At the r2SCAN+rVV10 level, Lu$_{2}$MnO$_{2}$I$_{4}$ (P$\bar{4}$m2) shows a ΔH$_{f}$ of -2.20 eV per atom.

At the PBEsol level, NiCuSn (P3m1) shows a lowest Γ-point phonon frequency excluding acoustic modes (imaginary reported as negative) of 103.7 cm-1.

According to r2SCAN+U, Pb$_{2}$MnF$_{6}$ (Fmm2) has a crystallographic density D$_{x}$ of 7.09 g/cc and a formation energy ΔE$_{cp}$ relative to the most competing phases of 27 meV atom⁻¹. Experiment gives Pb2MnF6 (tetragonal, P42/nbc) a density of 7.1 g/cm³ (powder, pycnometry).

At the PET-OMat level, MgNiF$_{4}$ (Cmmm) shows a MLIP-predicted thermal pressure coefficient αK_T at 300 K of 3.22 MPa/K.

At the r2SCAN+rVV10 level, Na2HfCl6 (P-31m) shows a crystallographic density D$_{x}$ of 3.11 g/cc, a formation energy ΔE$_{cp}$ relative to the most competing phases of 12 meV atom⁻¹ and an atomisation energy per atom of 4.05 eV per atom.

According to Boltzmann equation in PET-MAD, on a structure that the potential relaxed and DFT didn't, MgAl$_{2}$TiO$_{6}$ (R3) (temperature: 300) has a MLIP-BTE ⟨κ$_{lat}$⟩ at 300 K of 12.71 W m-1 K-1, a lattice thermal conductivity along the most conductive direction at 300 K from the Boltzmann transport equation with a machine-learned potential of 13.73 W m-1 K-1, a lattice contribution to the thermal conductivity at 300 K, minimized over direction (Boltzmann equation, ML interatomic potential) of 10.68 W m-1 K-1, a κ$_{L}$,max/κ$_{L}$,min at 300 K (MLIP, BTE) of 1.28, an average lattice thermal conductivity without isotope scattering at 300 K from the Boltzmann transport equation with a machine-learned interatomic potential of 12.81 W m-1 K-1 and an average phonon linewidth as a percentage of frequency at 300 K from a BTE calculation with a machine learning potential (MLP) of 1.3 %.

According to PBE, rock-salt AgCl (Fm$\bar{3}$m) has a ΔH$_{f}$ of -0.50 eV per atom. Experiment gives AgCl (Fm-3m) a formation enthalpy of -127 kJ/mol (cubic, 298 K).

At the PBEsol level, ScH$_{2}$ (Fm$\bar{3}$m) (lattice parameters set to TiH$_{2}$ values) shows a bulk resistivity at room temperature of 6.9 μΩ·cm.

At the r2SCAN level, Be$_{2}$VN$_{3}$ (P$\bar{3}$m1) shows a ΔH$_{f}$ of -0.97 eV per atom.

At the r2SCAN+rVV10 level, Al2WO6 (P-31m) shows a crystallographic density D$_{x}$ of 6.66 g/cc, a formation energy ΔE$_{cp}$ relative to the most competing phases of 18 meV atom⁻¹ and an atomisation energy per atom of 6.55 eV per atom.

At the HSEsol level, Cd$_{2}$GeSe$_{4}$ (Pnma) shows a calculated band gap of 1.30 eV.

According to r2SCAN, YAu9 (P4/m) (no spin) has a V/N of 18.4 Å³ per atom.